{"formula": "tetragonal ordered Mg0.2Cd0.8Te", "sg": "I-4m2, no. 119", "case": "native Te interstitial", "xc": "HSE06 hybrid DFT", "(+2/+1) defect level above the top of the valence band [eV]": 0.11, "(+2/+1) defect level below the bottom of the conduction band [eV]": 1.75, "(+1/0) defect level above the top of the valence band [eV]": 0.42, "(+1/0) defect level below the bottom of the conduction band [eV]": 1.44}
{"formula": "orthorhombic MnNi5", "sg": "Cmmm, no. 65", "xc": "HISS", "computed band-gap energy [eV]": 0.00}
{"formula": "monoclinic La2FeN3", "sg": "C2/c, no. 15", "xc": "r2SCAN meta-GGA", "electric field gradient Vzz at Fe [×10²¹ V/m²]": 3.07, "electric field gradient asymmetry η at the iron nucleus": 0.81}
{"formula": "β-BiFeO3", "xc": "r2SCAN+U", "mh* (∥ b) [m_e]": 1.2, "a-axis hole effective mass [m_e]": 1.5, "c-axis hole effective mass [m_e]": 4.4}
{"formula": "trigonal SrMgVF6", "sg": "P-31c, no. 163", "xc": "r2SCAN+U", "mean Bader effective charge QB of Sr [e]": 1.75, "mean Bader effective charge QB of Mg [e]": 1.79, "mean Bader effective charge QB of V [e]": 1.61, "mean Bader effective charge QB of F [e]": -0.86}
{"formula": "BaY2O4", "sg": "Cmcm", "xc": "r2SCAN meta-GGA", "formation enthalpy [eV atom⁻¹]": -3.54}
{"formula": "trigonal LaCoPoO6", "sg": "P312, no. 149", "case": "+3% biaxial strain in the (0001) plane", "xc": "GGA-PBEsol", "lowest optical-branch frequency at the BZ center (negative for an imaginary mode) [cm-1]": 102.2}
{"formula": "monoclinic Sc2Hf3NbN6", "sg": "C2/m, no. 12", "xc": "r2SCAN meta-GGA", "mean Bader effective charge QB of Sc [e]": 1.78, "mean Bader effective charge QB of Hf [e]": 2.16, "mean Bader effective charge QB of Nb [e]": 1.60, "mean Bader effective charge QB of N [e]": -1.94}
{"formula": "CdCO3", "sg": "R-3c", "case": "on the lattice of ZnCO3", "xc": "GGA-PBEsol", "average nearest-neighbour interatomic distance [Å]": 1.437, "average distance from the Cd site to its 6 nearest neighbors [Å]": 2.118}
{"formula": "monoclinic CuAlTeS", "sg": "Cc, no. 9", "xc": "HSE06 hybrid DFT", "computed Eg (direct) [eV]": 2.51, "density ρ [g/cm3]": 4.56, "signed distance to the hull of all other phases (positive above) [meV per atom]": 43}
{"formula": "beta-Mg2SiO4", "xc": "r2SCAN meta-GGA", "highest longitudinal-optic (LO) polar mode frequency [cm-1]": 1042}
{"formula": "BiInO2S", "sg": "P4mm", "xc": "GGA-PBEsol", "remark": "without LO-TO splitting", "maximum zone-center phonon frequency (no LO-TO splitting) [cm-1]": 522}
{"formula": "cubic ordered AgBr0.75I0.25", "sg": "Pm-3m, no. 221", "xc": "SG4", "atomic volume [Å³ per atom]": 23.8}
{"formula": "hexagonal LuScO3", "sg": "P63cm, no. 185", "xc": "Boltzmann equation in r2SCAN", "off-diagonal share of the lattice thermal conductivity at 300 K from r2SCAN Boltzmann transport [%]": 7.40, "max-to-min anisotropy ratio of the phonon thermal conductivity at 300 K from r²SCAN BTE calculations": 1.17, "smallest principal value of the lattice thermal conductivity tensor at 300 K from the Boltzmann transport equation with r²SCAN [W m⁻¹ K⁻¹]": 8.13, "mean relative phonon linewidth at 300 K (BTE, r2SCAN) [%]": 1.99, "orientationally averaged κ_lat at 300 K from r2SCAN [W m⁻¹ K⁻¹]": 9, "experiment": "LuScO3 (cubic sesquioxide, Ia-3): thermal conductivity = 3.9 W/(m K) (single crystal, undoped)"}
{"formula": "tetragonal Nb2CrMn", "sg": "P4/mmm, no. 123", "xc": "r2SCAN meta-GGA", "400–700 nm absorption cross section per volume of a sphere in water in the small-particle limit [μm²/μm³]": 7.8, "700–1350 nm absorption cross section per volume of a sphere in water in the small-particle limit [μm²/μm³]": 4.2}
{"formula": "tetragonal Sr2Cd2SbAsF2", "sg": "P4mm, no. 99", "xc": "HSE06 hybrid DFT", "computed band-gap energy [eV]": 1.42}